First-principles data

| crystal | symmetry | system | functional | remark | result | experimental value |
|---|---|---|---|---|---|---|
| Na2Ca(CO3)2 | P1, No. 1 | - | r2SCAN | - | magnetic moment 0.00 μB/atom | - |
| CaFe2Si2 | I4/mmm | - | PBEsol | - | largest atom-resolved magnetic moment 0.75 μB; magnetization 0.23 T; absolute spin polarisation at the Fermi level 41 %; energy by which FM order is favored over the best competing order 5 meV per magnetic atom | - |
| TaAs2 | C2/m, No. 12 | - | PET-OMAD-S (machine-learned potential) | - | volume 17.7 Å³ per atom | - |
| Sr4Re7O28Br | P2 | no spin | r2SCAN | - | crystal density 4.12 g/cm³; E_coh per atom 5.71 eV per atom | - |
| rock-salt NaCl | Fm-3m, No. 225 | at 8 GPa | GW (G0W0 from PBEsol) | - | calculated E_g^dir 8.869 eV | NaCl (Fm-3m) at ambient pressure: band gap = 8.97 eV |
| Ti2Ge2SbTe | Pmma | - | r2SCAN | - | crystal density 7.12 g/cm³; decomposition energy ΔE_d (compound minus competing phases) 23 meV per atom; E_coh per atom 4.17 eV per atom; electronic density of states at the Fermi level N(E_F) 0.35 per eV per atom | - |
| zinc-blende CdSe | F-43m, No. 216 | +2.4% biaxial strain in the (001) plane, other dimensions held | PBE+D3(BJ) | - | calculated E_g^dir 0.400 eV | unstrained CdSe (sphalerite, F-43m): band gap = 1.7 eV (300 K, direct) |
| Ge2Sb2Te5 | Cm, No. 8 | +1% biaxial strain in the (001) plane | rev-vdW-DF2 | - | average in-plane stress (tensile positive) 0.832 GPa | - |
| K2V3O6(PO4) | Pna21, No. 33 | - | r2SCAN+U | the magnetic order is undecided | largest atom-resolved magnetic moment 0.77 μB; magnetization 0.10 T | - |
| La4Mn2P2O5 | R-3m, No. 166 | - | PBE | - | calculated bandgap energy 0.08 eV | - |
| ScAlCO | P63mc, No. 186 | - | r2SCAN | - | crystal density 3.58 g/cm³; decomposition energy ΔE_d (compound minus competing phases) -36 meV per atom; E_coh per atom 6.45 eV per atom | - |
| Ru | Fm-3m | - | PBEsol | - | unit-cell parameter a 3.768 Å; average nearest-neighbor distance 2.665 Å; mean interatomic distance between ruthenium and its 12 nearest neighbouring atoms 2.665 Å | - |